Calculated properties

HSE06 gives H on O's site in amorphous Al2O3 (remark: this method failed its lab check; a learned potential made the glass) a standard deviation of the thermodynamic transition level ε(+1/0) with respect to the VBM, over sites of 0.51 eV, a standard deviation of the thermodynamic transition level ε(0/-1) with respect to the VBM, over sites of 0.37 eV and a standard deviation of the thermodynamic transition level ε(+1/-1) with respect to the VBM, over sites of 0.39 eV. r²SCAN+rVV10 predicts that glassy As0.29Sb0.2Te0.51 (remark: a learned potential made the glass) has an average Born effective charge of As of 0.41 e, an average Born effective charge of Sb of 3.12 e and an average Born effective charge of Te of -1.42 e. r²SCAN+U shifted to the HSE06 gap predicts that CuCr2PaO8 in I-4m2, tetragonal has a theoretical optical absorption onset relative to E_g of 0.03 eV, an E_onset (direct absorption, α = 10/μm) of 1.94 eV, an α at 589 nm (direct transitions only) of 25 per μm and a theoretical maximum power conversion efficiency of a 0.5 μm thick solar cell from direct absorption of 29.0 %. r²SCAN gives Li3Nd2YSe6 in C2/m, monoclinic (remark: 4f levels left out) a formation energy relative to the convex hull of 2 meV atom⁻¹ and a mass density of 4.94 g/cm^3. r²SCAN predicts that HfTi3Bi2As2 in P3m1 has a 5d-projected electron count per Hf site in the occupied bands of 3.2, a DOS-weighted average of E − E_F over occupied Hf 5d states of -2.83 eV, a 3d-projected electron count per Ti site in the occupied bands of 3.0, a DOS-weighted average of E − E_F over occupied Ti 3d states of -1.99 eV, a 6s-projected electron count per Bi site in the occupied bands of 1.7 and a DOS-weighted average of E − E_F over occupied Bi 6s states of -11.26 eV. r²SCAN predicts that ScHfZr2As4 in P2/m has a DOS at E_F with SOC of 0.43 per eV per atom. r²SCAN gives TiSnO4 in Cmmm, orthorhombic an EFG tensor eigenvalue V_zz for Ti of 2.92 ×10²¹ V/m², a quadrupole asymmetry parameter for titanium of 0.25, a magnitude of the Ti quadrupole coupling constant of 17.4 MHz, a highest NQR transition frequency for Ti of 3.71 MHz, an EFG tensor eigenvalue V_zz for Sn of -5.36 ×10²¹ V/m² and a quadrupole asymmetry parameter for tin of 0.45. r²SCAN predicts that Li3As (lithium arsenide) in P6_3/mmc, hexagonal has an electron DOS effective mass of 0.49 m₀, a N_C (300 K) of 8.7e+18 per cm³, an energy separation between the two lowest conduction bands of 3.97 eV, a hole eff. mass of 0.94 m₀, a valence-band density-of-states effective mass of 1.8 m₀ and an effective DOS N_v (T = 300 K) of 6e+19 per cm³. r²SCAN+U gives Rb2LaCeO4 in P2/m, monoclinic an EFG tensor eigenvalue V_zz for La of 20.0 ×10²¹ V/m², a quadrupole asymmetry parameter for lanthanum of 0.06, a magnitude of the La quadrupole coupling constant of 99.4 MHz and a highest NQR transition frequency for La of 21.3 MHz. r²SCAN+rVV10 gives AgSn2Bi in P4/mmm, tetragonal an ε_2^inter(0.5 eV) of 141, an ε_2^inter(0.75 eV) of 60, an ε_2^inter(1 eV) of 54, an ε_2^inter(1.25 eV) of 43, an ε_2^inter(1.5 eV) of 27 and an ε_2^inter(2 eV) of 23. PBEsol gives the La3Ni4P4O2 (001) surface in I4/mmm, tetragonal (spin polarisation off) (remark: perhaps lowered by a distortion) a surface energy γ of 1.31 J m⁻². r²SCAN predicts that a statistically disordered mixed crystal of ZnSe0.964O0.036 in P6_3mc, hexagonal has an atomic volume of 22.3 Å3/atom. r²SCAN gives Ca2Co2Rh3B4 in Fmmm a bulk modulus of 171 GPa. r²SCAN+rVV10 gives Nb3Si5As in C2 a mass density of 6.19 g/cm^3, an energy relative to competing phases of 80 meV atom⁻¹, a cohesive energy per atom of 5.79 eV atom⁻¹ and a density of states at the Fermi energy of 0.27 per eV per atom. r²SCAN+U and HSE06 predicts that RbCoF3 in Pm-3m has a centre of the most intense infrared absorption band of 391 cm^-1, a highest infrared intensity among the vibrational modes of 515 km/mol, a sum of infrared (IR) band intensities of 1042 km/mol and a highest infrared-active longitudinal optical mode frequency of 477 cm^-1. r²SCAN predicts that Ag2NiCr2Se6 in C2/m has a Bader partial charge averaged over Ag sites of 0.46 e, a Bader partial charge averaged over Ni sites of 0.57 e, a Bader partial charge averaged over Cr sites of 1.25 e and a Bader partial charge averaged over Se sites of -0.66 e.